Simulation summary

Task: estimate the PET-MAD-S 1.6 (machine-learned potential) result for HfNbGe2 (P4/mmm).
Answer: conventional cell volume 75.18 Å³ and number of atoms in the cell 4

Q: What does PET-OMAD-S (machine-learned potential) give for Ga2PN (P4/mmm)?
A: The conventional cell volume is 52.99 Å³ and the number of formula units Z is 1.

Q: What does PBEsol+D3(BJ) give for MgZn2Sb2 (P-3m1)?
A: The conventional cell volume (5 atoms) is 109.7 Å³.

Q: What does DFT-PBEsol give for Mn15Ni47BeB (Imm2)?
A: The conventional cell volume is 1358 Å³ and the number of formula units Z is 2.

Task: estimate the DFT-r2SCAN result for AlTaO4 (P-4m2).
Answer: conventional cell volume (Z = 1) 59.02 Å³ and volume per atom 9.837 Å³

Q: What does revTPSS give for Ni2Sn (P6_3/mmc)?
A: The conventional cell volume is 80.46 Å³ and the number of formula units Z is 2.

Q: What does PET-OMat-S (machine-learned potential) give for TaAu3 (Pmmn)?
A: The conventional cell volume (8 atoms) is 141.4 Å³ and the volume per atom is 17.67 Å³.

Task: estimate the DFT-r2SCAN result for Na(H3PO4)(H2PO4) (P2_1/c).
Answer: conventional cell volume 686.7 Å³, number of atoms in the cell 64 and volume per atom 10.73 Å³

Q: What does DFT-PBE give for Ga5As4Sb (Cm)?
A: The conventional cell volume is 502.5 Å³, the number of atoms in the cell is 20 and the volume per atom is 25.12 Å³.

Task: estimate the vdW-DF-C09 result for Sb3GaSe4Te2 (Cm).
Answer: conventional cell volume 545.8 Å³ and number of atoms in the cell 20

Q: What does SevenNet-l3i5+D3(BJ) (machine-learned potential) give for Zn2HgO3 (C2/m)?
A: The conventional cell volume is 148.0 Å³, the number of formula units Z is 2 and the volume per atom is 12.34 Å³.

Task: estimate the DFT-r2SCAN result for HfO2 (P-31m).
Answer: conventional cell volume 111.1 Å³ and number of atoms in the cell 9